compound & symmetry & method & result \\
\hline
Ta2RhCu5 & No. 38 & r2SCAN meta-GGA & cell volume (Z = 2) 215.1 Å³; volume per atom 13.44 Å³ \\
LaNbO4 & P2/c & r2SCAN meta-GGA & cell volume (12 atoms) 165.5 Å³ \\
TiNbRh6In4 & No. 65 & r2SCAN meta-GGA & cell volume 390.0 Å³; number of formula units Z 2 \\
SrY2Al2Ge2Te3 & No. 160 & r²SCAN+rVV10 & cell volume (hexagonal axes, 30 atoms) 853.5 Å³ \\